Calculations on the titanium tantalum sulfide TiTaS4 (P2/m) with r²SCAN yield a width of the hyperbolic range of photon energy of 0.46 eV, a chroma C* of 19, a lightness L* of 68, a redness a* of -3, a yellowness b* of 18 and a least plasma energy over polarisations of 1.00 eV.
Calculations on intermetallic Nb6PdPt (Pm-3) with r2SCAN+rVV10 yield a width of the hyperbolic range of photon energy of 0.00 eV, a chroma C* of 2, a lightness L* of 85, a redness a* of -1, a yellowness b* of -1 and a least plasma energy over polarisations of 2.86 eV.
With r²SCAN, we obtain for GeAsTe (P3m1) a width of the hyperbolic range of photon energy of 0.00 eV, a chroma C* of 0.00, a lightness L* of 95, a redness a* of 0.00, a yellowness b* of 0.00 and a least plasma energy over polarisations of 9.15 eV.
Calculations on B2 ScAu with r²SCAN yield a width of the hyperbolic range of photon energy of 0.00 eV, a chroma C* of 19, a lightness L* of 63, a redness a* of 18, a yellowness b* of 7 and a least plasma energy over polarisations of 5.91 eV.
With r²SCAN, we obtain for intermetallic BaPt (P63/mmc) a width of the hyperbolic range of photon energy of 0.18 eV, a chroma C* of 6, a lightness L* of 63, a redness a* of 3, a yellowness b* of -5 and a least plasma energy over polarisations of 2.23 eV.
Calculations on Ti2O3 (P-4m2) with r2SCAN+rVV10 yield a width of the hyperbolic range of photon energy of 0.00 eV, a chroma C* of 21, a lightness L* of 74, a redness a* of -2, a yellowness b* of 21 and a share of sunlight that a flat surface absorbs of 54 %.
With r2SCAN+rVV10, we obtain for Ba3GeBr2 (Immm) a width of the hyperbolic range of photon energy of 0.00 eV, a chroma C* of 4, a lightness L* of 57, a redness a* of -4, a yellowness b* of 1 and a share of sunlight that a flat surface absorbs of 73 %.
Calculations on intermetallic Nb2Sn (I4/mmm) with r²SCAN yield a width of the hyperbolic range of photon energy of 0.00 eV, a chroma C* of 3, a lightness L* of 78, a redness a* of 0.00, a yellowness b* of 3 and a least plasma energy over polarisations of 3.80 eV.
Calculations on intermetallic CaCd3 (Pm-3m) with r²SCAN yield a width of the hyperbolic range of photon energy of 0.00 eV, a chroma C* of 4, a lightness L* of 96, a redness a* of -1, a yellowness b* of 4 and a least plasma energy over polarisations of 7.49 eV.
Calculations on the sodium calcium lead antimonide NaCa4Pb13Sb2 (P4/m) with r²SCAN yield a width of the hyperbolic range of photon energy of 0.00 eV, a chroma C* of 2, a lightness L* of 92, a redness a* of 0.00, a yellowness b* of 2 and a least plasma energy over polarisations of 3.56 eV.
Calculations on the bismuth tin telluride BiSn2Te2 (R-3m) with r²SCAN yield a width of the hyperbolic range of photon energy of 0.00 eV, a chroma C* of 4, a lightness L* of 89, a redness a* of -1, a yellowness b* of -4 and a share of sunlight that a flat surface absorbs of 26 %.
With r2SCAN+rVV10, we obtain for intermetallic HgCd (P6/mmm) a width of the hyperbolic range of photon energy of 0.20 eV, a chroma C* of 5, a lightness L* of 91, a redness a* of -5, a yellowness b* of -2 and a least plasma energy over polarisations of 6.95 eV.
With r²SCAN, we obtain for TaWTe2 (P-6) a width of the hyperbolic range of photon energy of 0.00 eV, a chroma C* of 2, a lightness L* of 65, a redness a* of 0.00, a yellowness b* of -2 and a least plasma energy over polarisations of 0.83 eV.
Calculations on intermetallic RhPtZn2 (Fm-3m) with r²SCAN yield a width of the hyperbolic range of photon energy of 0.00 eV, a chroma C* of 8, a lightness L* of 79, a redness a* of -2, a yellowness b* of 8 and a least plasma energy over polarisations of 6.03 eV.
Calculations on the strontium platinum arsenide SrPtAs (I41md) with r²SCAN yield a width of the hyperbolic range of photon energy of 0.00 eV, a chroma C* of 9, a lightness L* of 71, a redness a* of -3, a yellowness b* of 9 and a least plasma energy over polarisations of 3.24 eV.
Calculations on ZrGeSb (P4/nmm) with r²SCAN yield a width of the hyperbolic range of photon energy of 0.00 eV, a chroma C* of 2, a lightness L* of 76, a redness a* of 0.00, a yellowness b* of -2 and a least plasma energy over polarisations of 2.38 eV.